Calculated properties

Nd$_{3}$CuSiS$_{7}$ [P6$_{3}$] | r2SCAN | unit cell volume (24 atoms) 519.8 Å³
V$_{3}$N$_{2}$ [R$\bar{3}$c] | PBEsol | unit cell volume (hexagonal axes) 286.5 Å³ | number of formula units Z 6 | volume per atom 9.551 Å³
AlB$_{3}$N$_{4}$ [P6$_{3}$mc] | MACE-MPA-0 (machine-learned potential) | unit cell volume (16 atoms) 111.8 Å³
Ga3AlN2Sb2 [Cmm2] | PET-MAD-S 1.6 (machine-learned potential) | unit cell volume 294.7 Å³ | number of atoms in the cell 16
InAlP$_{2}$ [P3m1] | mBEEF | unit cell volume 91.81 Å³ | number of formula units Z 1
MgSe$_{2}$ [R$\bar{3}$m] | PET-OMat-S (machine-learned potential) | unit cell volume (hexagonal axes, 9 atoms) 229.1 Å³
calcium nickel nitride (CaNiN) [P4$_{2}$/mmc] | r2SCAN+rVV10 | unit cell volume 86.71 Å³ | number of formula units Z 2
Ag$_{2}$CdSiSeS$_{3}$ [Pmn2$_{1}$] | HSE06+D3 | unit cell volume 353.9 Å³ | number of atoms in the cell 16 | volume per atom 22.12 Å³